Calculated properties

Na2CaCdF6 in P21/c, monoclinic
functional: r2SCAN
electron effective mass mn* (density of states): 0.60 mₑ
electron effective density of states (Nc) at 300 K: 1.2e+19 cm⁻³
energy separation to the next conduction band: 1.52 eV
mh: 5.9 mₑ
valence band DOS mass: 9.7 mₑ
Nv at 300 K: 7.5e+20 cm⁻³

ilmenite silver bismuthate
functional: r2SCAN
modulus of rigidity: 11.3 GPa
elastic modulus: 32.5 GPa
Poisson's ratio (μ): 0.44
crystal density: 8.23 g/cc
bulk modulus: 77.9 GPa
Ranganathan–Ostoja-Starzewski anisotropy index: 28
lab value: density 8.18 g/cm³ (ilmenite-type, 296 K, from unit cell, neutron powder diffraction)

BaU4O10 in I4/mmm, tetragonal
functional: r2SCAN+U
average volume of barium atoms by Bader partitioning: 22.8 Å3
average volume of uranium atoms by Bader partitioning: 15.5 Å3
average volume of oxygen atoms by Bader partitioning: 12.6 Å3

PuNi3-type ThFe3
functional: r2SCAN
smallest iron–iron separation d_min: 2.52 Å
shortest Th–Fe distance: 3.00 Å

VMnB3 in Cmcm
functional: r2SCAN
modulus of the manganese nuclear quadrupole coupling e²Qq/h: 8.62 MHz
highest ν_NQR(Mn): 2.48 MHz

La2ScAlO6 in P21/c, Eu on La's site, in the growth that favours it most
functional: r2SCAN with HSE06 band edges
formation energy (EF = Eg/2): 0.22 eV

amorphous silicon tantalum oxynitride (Ta/(Si+Ta) = 0.17, N/(N+O) = 0.12)
functional: HSE06
remark: a learned potential made the glass
computed band gap including tail states: 3.810 eV

BaPdO2 in Cmcm, orthorhombic
functional: HSE06
electronic dielectric constant: 4.07
index of refraction: 2.02
n_max − n_min: 0.365
R (below Eg): 0.114
optical polarizability: 9.17 Å³ per formula unit

NaLaVO4 in P4/nmm, -0.75% uniaxial strain along [001]
functional: HSE12
remark: not the ground state
computed band gap: 3.28 eV

La2SeSF2 in P4mm, at 600 K
functional: r2SCAN
cubic force at classical thermal amplitudes (% of harmonic): 21
100 × τ_4ph⁻¹/τ_total⁻¹ for heat-carrying modes: 10
100 × κC/(κP + κC): 13

Rb3PbMg2F9 in P-3m1, trigonal
functional: r2SCAN shifted to the HSE06 gap + SOC
static refractive index n(0): 1.54
electronic dielectric constant: 2.37
index of refraction n for 589 nm light: 1.56
optical anisotropy Δn in the long-wavelength limit: 0.004
589 nm birefringence: 0.003
Abbe no.: 52

HfZrCuSi4 in Cmcm, (001) surface, 3.7 Å film
functional: r2SCAN
γ_surf: 1.59 J m⁻²

rutile SnO2 in P42/mnm, C on O's site
functional: r2SCAN
remark: C_O(+4) may not be converged; the host may rearrange around C_O(+4)
metastable (5+/4+) level relative to the valence band maximum: 0.00 eV
metastable (4+/3+) level relative to the valence band maximum: 1.01 eV

film of hexagonal Tm(10-11) on cubic BN(110)
functional: r2SCAN+rVV10
remark: this method failed a lab check: work of separation
work of separation: 2.26 J m⁻²

Sr2ZnS3 in Pnma, orthorhombic, Pm_Sr, 4c site at fractional coordinates (0.08, 0.25, 0.21), growth optimized for forming this defect
functional: r2SCAN with HSE06 band edges
remark: further charges may be stable
defect formation energy of the +1 charge state for EF at the valence band edge: -2.10 eV

NdCr4O12 in P213, cubic, temperature: 300
functional: Boltzmann equation in PET-OMat, on a structure that the potential relaxed and DFT didn't
mean relative phonon linewidth at 300 K (BTE, machine-learning potential): 14.30 %

RbLuO2 in R-3m, rhombohedral, F_O
functional: r2SCAN with HSE06 band edges
remark: further charges may be stable
(+/0) level's depth below the conduction band minimum: 0.04 eV

YOsRhSi2 in I-4m2, tetragonal
functional: r2SCAN
atomic volume: 16.5 Å^3/atom

Ta4Cu5 in I4/mmm
functional: PET-OMat-S (machine-learned potential)
formation energy per atom: 0.14 eV atom⁻¹

SrLaAg2 in Fm-3m, cubic
functional: r2SCAN
unscreened Drude plasma energy: 4.26 eV
lowest volume plasmon energy Ep: 8.66 eV
plasmonic figure of merit −ε′/ε″ at 633 nm: 0.02
opaque-surface solar absorptance α_sol: 42 %
visible light transmission (VLT) through a 10 nm film: 49 %
mean interband ε″ (800–2500 nm): 26

Sr2Zn3Ga4Si in P-4m2, neutral Zn vacancy (5-fold site), 30-atom cell
functional: BEEF-vdW
density of electronic states g(E) within roughly 0.4 eV on either side of the Fermi level: 0.381 states/eV per atom

RbAc2US6 in R3, rhombohedral
functional: r2SCAN+rVV10
shortest U–S distance: 2.62 Å
shortest Ac–S distance: 2.92 Å
shortest Rb–S distance: 3.14 Å

Sb2TeS2 in R-3m, rhombohedral, electrons in the conduction band
functional: HSE06 + SOC
(S²σ/τ)_max at T = 300 K: 15 ×10¹⁰ W/(m K² s)
(S²σ/τ)_max at T = 600 K: 37 ×10¹⁰ W/(m K² s)
(S²σ/τ)_max at T = 900 K: 69 ×10¹⁰ W/(m K² s)

Mg3MnN3 in P63/mmc
functional: r2SCAN
mean local plus induced spin moment per Mn atom: 1.93 μ_B

Ba2InSbO6 in P-3m1, no spin
functional: r2SCAN
formation energy per atom: -2.38 eV atom⁻¹

Sr4Zn3SF13 in P-62m, middle pair
functional: PBEsol
total magnetization of the cell: 2 μ_B
largest atomic spin magnetic moment: 0.534 μ_B

Hf6Zr3GeO20 in P-42m, tetragonal
functional: HSE06
formation energy per atom: -3.40 eV atom⁻¹

MnGa4 in Im-3m, cubic, double counting: fixed, bands: r2scan, kelvin: 600
functional: r2SCAN+DMFT at 600 K with a fixed double counting
DMFT magnetic-ion character of the band-edge states (lesser of the two edge values, 0 if there is no gap or a broad band defines it): 0.00 %

Y7Pt2Se2 in Imm2, orthorhombic
functional: r2SCAN
remark: metallic, and in good metals electrons carry most of the heat
K/μ: 2.01
vl: 4.08 km/s
transverse elastic wave velocity vt: 2.23 km/s
Debye velocity: 2.49 km/s
characteristic Debye temperature Θ: 251 K
amorphous limit of the lattice thermal conductivity: 0.55 W/(m·K)

TiMoSTe3 in P3m1, neutral S-on-Mo antisite, 54-atom cell
functional: r2SCAN+rVV10
remark: doubtful
total magnetization of the cell: 0.258 μ_B
largest atomic spin magnetic moment: 0.334 μ_B

TiFeSi in P-62m, hexagonal
functional: r2SCAN
average Ti Bader charge: 1.38 e
average Fe Bader charge: -0.33 e
average Si Bader charge: -1.05 e

CsPOBrCl3 in P1, triclinic
functional: r2SCAN
minimum optical phonon frequency ω_min at the Γ point (imaginary modes negative): 33.66 cm⁻¹